Simulation summary

With DFT-PBE, we obtain for GaAlAs2 in Pmn21 a unit cell volume of 190.2 Å³ and a number of formula units Z of 2.
Calculations on TaVO5 in Pm with PET-MAD-S 1.6 (machine-learned potential) yield a unit cell volume of 87.60 Å³ and a number of formula units Z of 1.
Calculations on L12 TiPd3 in Pm-3m with hybrid DFT (HSE06) yield a unit cell volume of 58.71 Å³ and a number of atoms in the cell of 4.
Calculations on Pb2SnNbO6 in P4/mmm with SevenNet-l3i5 (machine-learned potential) yield a unit cell volume (Z = 1) of 141.2 Å³.
Calculations on LaCu3Al2 in P6/mmm with hybrid DFT (HSE06) yield a unit cell volume of 104.1 Å³ and a number of formula units Z of 1.
With r²SCAN+rVV10, we obtain for K3AgSn3Se8 in P4/nbm a unit cell volume (30 atoms) of 875.7 Å³.
With r²SCAN+rVV10, we obtain for Au2Sn2O3 in I213 a unit cell volume (28 atoms) of 554.7 Å³.
Calculations on CdHgZn2S4 in Fmm2 with PET-OMat-S (machine-learned potential) yield a unit cell volume of 741.8 Å³ and a number of formula units Z of 4.
With r²SCAN+U, we obtain for Cs2CrTiCl6 in C2/m a unit cell volume (Z = 2) of 577.8 Å³.
With hybrid DFT (HSE06), we obtain for Al8P5As3 in Pm a unit cell volume of 342.2 Å³ and a number of atoms in the cell of 16.
Calculations on LaZrZn2Sb2 in P-3m1 with hybrid DFT (HSE06) yield a unit cell volume of 139.8 Å³ and a number of formula units Z of 1.
Calculations on Nb3Mn8Al in P3m1 with PET-OMat-S (machine-learned potential) yield a unit cell volume (Z = 1) of 154.9 Å³ and a volume per atom of 12.91 Å³.